| compound | symmetry | functional | result |
|---|---|---|---|
| CoMoTa₂ | Fm-3m | r2SCAN | electrons per atom (filled shells, Ta 5d) 3.9; band centre from the Fermi level (filled shells, Ta 5d) -2.62 eV; electrons per atom (filled shells, Mo 4d) 5.5; band centre from the Fermi level (filled shells, Mo 4d) -2.36 eV; electrons per atom (filled shells, Co 3d) 7.7; band centre from the Fermi level (filled shells, Co 3d) -2.49 eV |
| FeCuBr₂Cl₂ | P1 | r²SCAN+U+rVV10 | electrons per atom (filled shells, Cu 3d) 9.7; band centre from the valence band top (filled shells, Cu 3d) -0.76 eV; electrons per atom (filled shells, Fe 3d) 6.0; band centre from the valence band top (filled shells, Fe 3d) -6.23 eV; electrons per atom (filled shells, Br 4p) 5.5; band centre from the valence band top (filled shells, Br 4p) -2.84 eV |
| La₂Li₂Ge₃ | Cmcm | r2SCAN | electrons per atom (filled shells, Ge 4p) 3.1; band centre from the Fermi level (filled shells, Ge 4p) -2.14 eV |
| VScMgS₄ | Imma | r2SCAN | electrons per atom (filled shells, Sc 3d) 1.6; electrons per atom (filled shells, V 3d) 3.5; band centre from the valence band top (filled shells, V 3d) -1.62 eV; electrons per atom (filled shells, S 3p) 5.0; band centre from the valence band top (filled shells, S 3p) -2.72 eV |
| Ti₈U₃CaO₂₄ | P-1 | r²SCAN+U | electrons per atom (filled shells, U 6d) 1.4; band centre from the valence band top (filled shells, U 6d) -4.97 eV; electrons per atom (filled shells, U 5f) 2.6; band centre from the valence band top (filled shells, U 5f) -2.00 eV; electrons per atom (filled shells, Ti 3d) 1.9; band centre from the valence band top (filled shells, Ti 3d) -4.85 eV |
| NiLaSi | P2₁3 | r2SCAN | electrons per atom (filled shells, La 5d) 2.2; band centre from the Fermi level (filled shells, La 5d) -2.46 eV; electrons per atom (filled shells, La 4f) 0.2; band centre from the Fermi level (filled shells, La 4f) -1.79 eV; electrons per atom (filled shells, Ni 3d) 8.9; band centre from the Fermi level (filled shells, Ni 3d) -2.36 eV |
| Sn₃InLa₅ | P6₃/mcm | r2SCAN | electrons per atom (filled shells, La 5d) 2.1; band centre from the Fermi level (filled shells, La 5d) -1.52 eV; electrons per atom (filled shells, La 4f) 0.1; band centre from the Fermi level (filled shells, La 4f) -0.97 eV; electrons per atom (filled shells, In 5s) 1.2; band centre from the Fermi level (filled shells, In 5s) -5.25 eV |
| Cu₉Sc₂La | P6₃/mmc | r2SCAN | electrons per atom (filled shells, La 5d) 2.7; band centre from the Fermi level (filled shells, La 5d) -2.67 eV; electrons per atom (filled shells, La 4f) 0.2; band centre from the Fermi level (filled shells, La 4f) -2.38 eV; electrons per atom (filled shells, Sc 3d) 1.9; band centre from the Fermi level (filled shells, Sc 3d) -2.07 eV |
| TiNiY₂O₆ | R3 | r²SCAN+U | electrons per atom (filled shells, O 2p) 5.0; band centre from the valence band top (filled shells, O 2p) -2.37 eV |
| Y2CoB6 | Pbam | r2SCAN | electrons per atom (filled shells, Y 4d) 2.0; band centre from the Fermi level (filled shells, Y 4d) -3.78 eV; electrons per atom (filled shells, Co 3d) 7.7; band centre from the Fermi level (filled shells, Co 3d) -2.38 eV; electrons per atom (filled shells, B 2p) 2.5; band centre from the Fermi level (filled shells, B 2p) -3.94 eV |
| Bi₃InBa₃ | Cmce | r²SCAN+rVV10 | electrons per atom (filled shells, Ba 5p) 6.0; band centre from the valence band top (filled shells, Ba 5p) -13.82 eV; electrons per atom (filled shells, In 5s) 1.2; band centre from the valence band top (filled shells, In 5s) -5.80 eV; electrons per atom (filled shells, In 5p) 2.1; electrons per atom (filled shells, Bi 6s) 1.8 |
| Ta5W11 | Pm | r2SCAN | electrons per atom (filled shells, Ta 5d) 4.0; band centre from the Fermi level (filled shells, Ta 5d) -2.27 eV; electrons per atom (filled shells, W 5d) 4.9; band centre from the Fermi level (filled shells, W 5d) -2.53 eV |
| IrNiYb | Imma | r2SCAN | electrons per atom (filled shells, Yb 5d) 2.1; band centre from the Fermi level (filled shells, Yb 5d) -3.12 eV; electrons per atom (filled shells, Yb 4f) 13.6; band centre from the Fermi level (filled shells, Yb 4f) -0.70 eV; electrons per atom (filled shells, Ni 3d) 8.8; band centre from the Fermi level (filled shells, Ni 3d) -1.81 eV |
| RhGa2Sn | Cmcm | r2SCAN | electrons per atom (filled shells, Sn 5s) 1.4; band centre from the Fermi level (filled shells, Sn 5s) -7.32 eV; electrons per atom (filled shells, Sn 5p) 2.1; band centre from the Fermi level (filled shells, Sn 5p) -4.23 eV |
| C12H8CdN2O4S | P-421m | r²SCAN+rVV10 | electrons per atom (filled shells, C 2p) 2.7; band centre from the valence band top (filled shells, C 2p) -5.19 eV; electrons per atom (filled shells, O 2p) 5.0; band centre from the valence band top (filled shells, O 2p) -2.82 eV; electrons per atom (filled shells, S 3p) 1.2; band centre from the valence band top (filled shells, S 3p) -6.01 eV |
| Ta₃S₅ | P1 | r2SCAN | electrons per atom (filled shells, Ta 5d) 4.0; electrons per atom (filled shells, S 3p) 4.4; band centre from the Fermi level (filled shells, S 3p) -4.69 eV |